Computed values

V2MnCs2O6Br2 (space group Cmm2)
functional: r²SCAN+U
largest spin magnetic moment in an atom-centered sphere: 4.07 μ_B

magnesium mercury telluride MgHgTe2 (space group I-42d)
functional: HSE06
calculated minimum direct band gap: 1.63 eV
calculated band-gap energy (incl. SOC): 1.35 eV
calculated direct gap E_g,dir with spin-orbit coupling included: 1.35 eV

half-Heusler PtTiGe (space group F-43m)
functional: HSE06
magnetization M: 0.00 μ_B/atom

Al4B3P3As4 (space group R3m), +0.75% uniaxial strain along [0001]
functional: AK13
orientationally averaged effective hole mass (harmonic average): 0.357 mₑ

mercury beryllium telluride Hg3BeTe4 (space group I-42m), (1 0 1) surface plane
functional: r²SCAN+rVV10
surface formation energy: 0.38 J/m^2

MnNpO4(OH)2 (space group P-1)
functional: r2SCAN
effective density of states for holes at room temperature: 2.1e+19 cm⁻³
valence-band separation E_v1 − E_v2 within the VBM spin channel: 1.02 eV
separation of the valence-band edges of the two spin channels: 1.36 eV

barium zirconium oxide Ba4ZrO6 (space group R-3c)
functional: r2SCAN
B_0: 83 GPa

YbNi2 (space group Fd-3m)
functional: r2SCAN
number of electrons in occupied 5d states per Yb atom: 2.2
band center ε_5d − E_F of occupied Yb states: -2.75 eV
number of electrons in occupied 4f states per Yb atom: 13.7
band center ε_4f − E_F of occupied Yb states: -0.38 eV
number of electrons in occupied 3d states per Ni atom: 8.8
band center ε_3d − E_F of occupied Ni states: -1.81 eV

Ga2MgSiN4 (space group I-42m), lithium at the magnesium position (Li_Mg)
functional: r²SCAN with HSE06 band edges
remark: further charges may be stable
transition level ε(0/−) measured from the VBM: 1.04 eV
transition level ε(0/−) measured down from the CBM: 3.15 eV

iron aluminum silicide Fe3Al2Si3 (space group P-1)
functional: r²SCAN with spin–orbit coupling
remark: The undoped crystal's own electrons and holes change the coefficient by 10 μV/K or more up to 10¹⁹ per cm³ at 600 K and up to 10²⁰ at 900 K, and the second set's often at heavier doping and lower temperature too. Those values hang on the gap, and on giving electrons and holes the same relaxation time. HSE06 gives these bands a gap of 1.00 eV
undoped Seebeck coefficient along the best-conducting direction at room temperature: 694 μV K⁻¹
undoped Seebeck coefficient along the best-conducting direction at 600 K: 348 μV K⁻¹
undoped Seebeck coefficient along the best-conducting direction at 900 K: 232 μV K⁻¹
thermopower S at room temperature (undoped, direction of second-highest electrical conductivity): 534 μV K⁻¹
thermopower S at 600 K (undoped, direction of second-highest electrical conductivity): 354 μV K⁻¹
thermopower S at 900 K (undoped, direction of second-highest electrical conductivity): 246 μV K⁻¹

platinum cadmium antimonide Pt7CdSb2 (space group I4/mmm)
functional: r2SCAN
λ × mean-squared phonon energy: 41.7 meV²
r2SCAN logarithmically averaged phonon energy ħω_log: 9.8 meV

CsUP2O8 (space group C2/m)
functional: r²SCAN+U
formation energy: -2.85 eV per atom